Simulation summary

We ran N12 on Zr₃NbIn₂C₂ (P3m1) and found that its cell volume V (8 atoms) is 137.0 Å³ and its volume per atom is 17.12 Å³.
When Co₃NiAl₄ (Im3̄m) is calculated with SevenNet-0 (machine-learned potential), the volume of the conventional unit cell (Z = 2) is 188.0 Å³.